| crystal | space group | system | method | remark | result |
|---|---|---|---|---|---|
| SrGa2As2 | No. 10 | electrons in the conduction band | r2SCAN + SOC | The undoped crystal's own electrons and holes change the coefficient by 10 μV/K or more up to 10¹⁸ per cm³ at 900 K, and the second set's often at heavier doping and lower temperature too. Those values hang on the gap, and on giving electrons and holes the same relaxation time. r2SCAN usually makes a gap too narrow. HSE06 gives these bands a gap of 0.83 eV | Seebeck coefficient (1e+18 cm⁻³ doping, 300 K) -263 μV/K; Seebeck coefficient (1e+19 cm⁻³ doping, 300 K) -108 μV/K; Seebeck coefficient (1e+20 cm⁻³ doping, 300 K) -83 μV/K; Seebeck coefficient (1e+21 cm⁻³ doping, 300 K) -46 μV/K |
| Si2Te3S | Cm | holes | HSE06 + SOC | - | Seebeck coefficient (1e+18 cm⁻³ doping, 300 K) 614 μV/K; Seebeck coefficient (1e+19 cm⁻³ doping, 300 K) 418 μV/K; Seebeck coefficient (1e+20 cm⁻³ doping, 300 K) 231 μV/K; Seebeck coefficient (1e+21 cm⁻³ doping, 300 K) 77 μV/K |
| CsHgBr3 | P3121 | holes | r2SCAN + SOC | - | Seebeck coefficient (1e+18 cm⁻³ doping, 300 K) 589 μV/K; Seebeck coefficient (1e+19 cm⁻³ doping, 300 K) 391 μV/K; Seebeck coefficient (1e+20 cm⁻³ doping, 300 K) 200 μV/K; Seebeck coefficient (1e+21 cm⁻³ doping, 300 K) 32 μV/K |
| TiSnO4 | No. 8 | p-type carriers | r2SCAN + SOC | - | Seebeck coefficient (1e+18 cm⁻³ doping, 300 K) 559 μV/K; Seebeck coefficient (1e+19 cm⁻³ doping, 300 K) 362 μV/K; Seebeck coefficient (1e+20 cm⁻³ doping, 300 K) 176 μV/K; Seebeck coefficient (1e+21 cm⁻³ doping, 300 K) 51 μV/K |
| K2AuBi | No. 63 | electrons in the conduction band | r2SCAN + SOC | The undoped crystal's own electrons and holes change the coefficient by 10 μV/K or more up to 10¹⁸ per cm³ at 900 K, and the second set's often at heavier doping and lower temperature too. Those values hang on the gap, and on giving electrons and holes the same relaxation time. r2SCAN usually makes a gap too narrow. HSE06 gives these bands a gap of 1.28 eV | Seebeck coefficient (1e+18 cm⁻³ doping, 300 K) -414 μV/K; Seebeck coefficient (1e+19 cm⁻³ doping, 300 K) -223 μV/K; Seebeck coefficient (1e+20 cm⁻³ doping, 300 K) -78 μV/K; Seebeck coefficient (1e+21 cm⁻³ doping, 300 K) -42 μV/K |
| SrS3 | Aea2 | holes | HSE06 + SOC | - | Seebeck coefficient (1e+18 cm⁻³ doping, 300 K) 450 μV/K; Seebeck coefficient (1e+19 cm⁻³ doping, 300 K) 257 μV/K; Seebeck coefficient (1e+20 cm⁻³ doping, 300 K) 95 μV/K; Seebeck coefficient (1e+21 cm⁻³ doping, 300 K) 24 μV/K |
| Ag3AsO4 (silver arsenate) | No. 15 | p-type carriers | r2SCAN + SOC | The undoped crystal's own electrons and holes change the coefficient by 10 μV/K or more up to 10¹⁹ per cm³ at 600 K and up to 10²⁰ at 900 K, and the second set's often at heavier doping and lower temperature too. Those values, of which some even have their sign reversed, hang on the gap, and on giving electrons and holes the same relaxation time. r2SCAN usually makes a gap too narrow. HSE06 gives these bands a gap of 1.28 eV | Seebeck coefficient (1e+18 cm⁻³ doping, 300 K) 630 μV/K; Seebeck coefficient (1e+19 cm⁻³ doping, 300 K) 441 μV/K; Seebeck coefficient (1e+20 cm⁻³ doping, 300 K) 249 μV/K; Seebeck coefficient (1e+21 cm⁻³ doping, 300 K) 86 μV/K |
| NbRuP | No. 62 | electrons in the conduction band | r2SCAN + SOC | The undoped crystal's own electrons and holes change the coefficient by 10 μV/K or more up to 10²¹ per cm³ at 300 K, up to 10²¹ at 600 K and up to 10²¹ at 900 K, and the second set's often at heavier doping and lower temperature too. Those values hang on the overlap, and on giving electrons and holes the same relaxation time. r2SCAN can close a real gap. HSE06 gives these bands no gap | Seebeck coefficient (1e+18 cm⁻³ doping, 300 K) -4 μV/K; Seebeck coefficient (1e+19 cm⁻³ doping, 300 K) -4 μV/K; Seebeck coefficient (1e+20 cm⁻³ doping, 300 K) -4 μV/K; Seebeck coefficient (1e+21 cm⁻³ doping, 300 K) -8 μV/K |
| brannerite-type cadmium metavanadate | - | electrons in the conduction band | HSE06 + SOC | - | Seebeck coefficient (1e+18 cm⁻³ doping, 300 K) -722 μV/K; Seebeck coefficient (1e+19 cm⁻³ doping, 300 K) -524 μV/K; Seebeck coefficient (1e+20 cm⁻³ doping, 300 K) -328 μV/K; Seebeck coefficient (1e+21 cm⁻³ doping, 300 K) -149 μV/K |
| beta-vanadium pentoxide | - | electrons in the conduction band | r2SCAN + SOC | - | Seebeck coefficient (1e+18 cm⁻³ doping, 300 K) -592 μV/K; Seebeck coefficient (1e+19 cm⁻³ doping, 300 K) -394 μV/K; Seebeck coefficient (1e+20 cm⁻³ doping, 300 K) -198 μV/K; Seebeck coefficient (1e+21 cm⁻³ doping, 300 K) -63 μV/K |
| KMg(NH)(NH2) | No. 62 | electrons in the conduction band | r2SCAN + SOC | - | Seebeck coefficient (1e+18 cm⁻³ doping, 300 K) -383 μV/K; Seebeck coefficient (1e+19 cm⁻³ doping, 300 K) -194 μV/K; Seebeck coefficient (1e+20 cm⁻³ doping, 300 K) -60 μV/K |
| SrSe2 | No. 140 | p-type carriers | HSE06 + SOC | - | Seebeck coefficient (1e+18 cm⁻³ doping, 300 K) 423 μV/K; Seebeck coefficient (1e+19 cm⁻³ doping, 300 K) 231 μV/K; Seebeck coefficient (1e+20 cm⁻³ doping, 300 K) 81 μV/K; Seebeck coefficient (1e+21 cm⁻³ doping, 300 K) 26 μV/K |
| Rb2LaNb2O7Cl | P4/mmm | electrons | HSE06 + SOC | - | Seebeck coefficient (1e+18 cm⁻³ doping, 300 K) -470 μV/K; Seebeck coefficient (1e+19 cm⁻³ doping, 300 K) -274 μV/K; Seebeck coefficient (1e+20 cm⁻³ doping, 300 K) -108 μV/K; Seebeck coefficient (1e+21 cm⁻³ doping, 300 K) -15 μV/K |
| Li2UMo2O10 | No. 2 | electrons in the conduction band | r2SCAN + SOC | The electrons are so heavy that they may hop rather than move in bands, which the calculation assumes | Seebeck coefficient (1e+18 cm⁻³ doping, 300 K) -762 μV/K; Seebeck coefficient (1e+19 cm⁻³ doping, 300 K) -563 μV/K; Seebeck coefficient (1e+20 cm⁻³ doping, 300 K) -364 μV/K; Seebeck coefficient (1e+21 cm⁻³ doping, 300 K) -157 μV/K |
| HgCd2O3 | No. 44 | electrons in the conduction band | r2SCAN + SOC | The undoped crystal's own electrons and holes change the coefficient by 10 μV/K or more up to 10¹⁹ per cm³ at 300 K, up to 10¹⁹ at 600 K and up to 10²⁰ at 900 K, and the second set's often at heavier doping and lower temperature too. Those values hang on the gap, and on giving electrons and holes the same relaxation time. r2SCAN usually makes a gap too narrow. HSE06 gives these bands a gap of 0.29 eV | Seebeck coefficient (1e+18 cm⁻³ doping, 300 K) -97 μV/K; Seebeck coefficient (1e+19 cm⁻³ doping, 300 K) -122 μV/K; Seebeck coefficient (1e+20 cm⁻³ doping, 300 K) -44 μV/K |
| cubic hafnium oxide | No. 225 | electrons in the conduction band | HSE06 + SOC | - | Seebeck coefficient (1e+18 cm⁻³ doping, 300 K) -564 μV/K; Seebeck coefficient (1e+19 cm⁻³ doping, 300 K) -367 μV/K; Seebeck coefficient (1e+20 cm⁻³ doping, 300 K) -181 μV/K; Seebeck coefficient (1e+21 cm⁻³ doping, 300 K) -64 μV/K |